{"compound": "Ag1 Pd3 Sr2", "space_group": "R-3m, no. 166", "method": "DFT (r2SCAN)", "(1/ρ)(dρ/dT) at room temperature [% per K]": 0.35, "resistivity ρ at T = 77 K [uOhm cm]": 2.6, "300 K resistivity of a 8 nm line along the most conductive of the three axes [uOhm cm]": 27, "current-weighted carrier mean free path ℓ (300 K) [nm]": 16, "Drude scattering time τ at room temperature [fs]": 25, "Wiedemann–Franz electronic thermal conductivity at room temperature [W m⁻¹ K⁻¹]": 58}
{"compound": "C49 HfSi₂", "method": "DFT (r2SCAN)", "(1/ρ)(dρ/dT) at room temperature [% per K]": 0.40, "resistivity ρ at T = 77 K [uOhm cm]": 1.8, "300 K resistivity of a 8 nm line along the most conductive of the three axes [uOhm cm]": 30, "current-weighted carrier mean free path ℓ (300 K) [nm]": 14, "Drude scattering time τ at room temperature [fs]": 19, "Wiedemann–Franz electronic thermal conductivity at room temperature [W m⁻¹ K⁻¹]": 44}